We ran r2SCAN+rVV10 on a-Ga-Ge-O (cation ratio Ga:Ge = 70:30) (remark: a learned potential made the glass) and found that its Cahill-Pohl minimum thermal conductivity at 300 K is 1.0 W/(m K), its Cahill-Pohl minimum thermal conductivity at high temperature is 1.1 W/(m K), its longitudinal speed of sound is 5.27 km/s and its transverse speed of sound is 2.80 km/s.
We ran r2SCAN with HSE06 band edges on Rb on Sm's site in RbSmO2 (space group R-3m) (remark: further charges may be stable) and found that its unpaired electrons outside 4f shells (charge -1) is 1 and its unpaired electrons outside 4f shells (charge -2) is 0.00.
We ran r2SCAN+rVV10 on SnBS3 (space group P21/c) and found that its elastic constant (C46) is 3.7 GPa.
When barringerite (Fe$_2$P) is calculated with r2SCAN meta-GGA, the rms displacement along one axis at 298 K (Fe) is 0.067 Å and the rms displacement along one axis at 298 K (P) is 0.066 Å.
We ran r2SCAN, corrected for spin-orbit coupling on defect chalcopyrite HgIn$_2$Se$_4$ and found that its formation energy is -0.6 eV per atom.
When CaPd$_6$Sn (space group No. 187) is calculated with r2SCAN meta-GGA, the field gradient Vzz (Ca) is 0.21 ×10²¹ V/m², the field gradient's asymmetry (Ca) is 0.00, the quadrupole coupling size (Ca) is 0.208 MHz, the highest NQR line (Ca) is 0.045 MHz, the field gradient Vzz (Sn) is -1.58 ×10²¹ V/m² and the field gradient's asymmetry (Sn) is 0.00.
When Gd2Si2O7 (space group Fd-3m) (temperature: 300) is calculated with Boltzmann equation in r2SCAN, the mean width of the phonons, as a share of their frequency, at 300 K by the Boltzmann equation in r2SCAN is 2.00 % and the share of the lattice thermal conductivity that is tunnelling between modes at 300 K by the Boltzmann equation in r2SCAN is 10.95 %.
When CaLa$_5$Si$_{12}$ON$_{21}$ (space group No. 1) is calculated with an estimate of Ce³⁺'s light (r2SCAN+U ΔSCF and a learned potential's force constants, scaled to measurement), the estimated energy of Ce³⁺'s 5d-4f emission is 2.35 eV.
When Pb$_2$BeSSe$_2$ (space group No. 44) is calculated with DFT-LDA, the formation energy is -0.4 eV per atom.
When a HoZrSb(101) slab (space group No. 139) (top layer a half-occupied layer of Ho, then Zr) is calculated with r2SCAN+rVV10, the work function is 3.3 eV.
We ran r2SCAN+rVV10 on TaCl$_4$ (space group No. 12) (at 300 K) and found that its lattice thermal conductivity is 3.4 W/(m K), its isotopically pure lattice thermal conductivity is 3.4 W/(m K), its lattice thermal conductivity in 100 nm grains is 2.6 W/(m K), its lattice thermal diffusivity is 2.1 mm²/s, its isochoric heat capacity is 1.57 MJ/(m³ K) and its heat capacity weighted anharmonic linewidth percent of frequency is 2.0.
We ran r2SCAN meta-GGA on CaSbF$_5$ (space group No. 9) (remark: signs depend on the cell's orientation) and found that its piezoelectric stress coefficient (e31) is 0.13 C/m², its piezoelectric stress coefficient (e32) is -0.18 C/m², its piezoelectric stress coefficient (e33) is 0.37 C/m² and its piezoelectric stress coefficient (e35) is -0.03 C/m².
When Co3Pa(BO3)4 (space group C2) is calculated with r2SCAN+U, the volume is 10 Å³ per atom.
We ran r2SCAN meta-GGA on a Zr$_6$Co$_7$Al$_{16}$(100) slab (space group No. 225) (top layer 4 Al, then Zr$_4$Co$_3$) and found that its work function is 4.1 eV.
We ran r2SCAN meta-GGA on trirutile Al$_2$TeO$_6$ and found that its formation energy is -2.4 eV per atom.
When the (10-2) surface of Mg2B2O5 (space group P-1) (ending in O over O and Mg2B2O) is calculated with r2SCAN meta-GGA, the outer atoms move out from slab middle (O) is -0.11 Å.
We ran DFT-LDA on HfZrHgIn (space group No. 139) (at 15 GPa) and found that its density of states within about 0.2 eV of the Fermi level is 0.660 states/eV per atom.
When SrPtAl$_3$ (space group No. 107) is calculated with TPSS, the density of states within about 0.2 eV of the Fermi level is 0.450 states/eV per atom.
When LaTiAs$_2$ (space group No. 166) is calculated with r2SCAN meta-GGA, the quadrupole coupling size (Ti) is 7.22 MHz, the highest NQR line (Ti) is 1.55 MHz, the field gradient Vzz (As) is -0.30 ×10²¹ V/m², the field gradient's asymmetry (As) is 0.00, the quadrupole coupling size (As) is 2.24 MHz and the highest NQR line (As) is 1.12 MHz.
We ran DFT (PBEsol) on MgFePdPt (space group No. 47) (2 + 2 superlattice) and found that its density of states within about 0.4 eV of the Fermi level is 0.673 states/eV per atom, its spin polarisation near the Fermi level is -60.71 %, its largest spin moment on one atom is 3.078 μB and its orbital moment of the most magnetic element is 0.056 μB.
We ran DFT (PBEsol) on a BaBF$_5$(100) slab (space group No. 31) (5.0 Å film) and found that its surface energy is 0.2 J/m².
When neutral lanthanum on the silver site in SrLa$_2$Ag$_2$Al$_7$ (space group No. 12) (36-atom cell) is calculated with OFR2, the density of states within about 0.4 eV of the Fermi level is 0.451 states/eV per atom.
We ran r2SCAN meta-GGA on Cs$_4$SrU$_3$O$_{12}$ (space group No. 229) and found that its energy above hull is 23 meV/atom, its cohesive energy is 5.75 eV/atom, its density is 7.18 g/cm³ and its formation energy with spin-orbit coupling is -3.031 eV/atom.
We ran OFR2 on Ca$_2$ZnNAs (space group No. 123) (remark: doubtful: it includes the strain energy of another functional's geometry) and found that its formation energy is -0.9 eV per atom.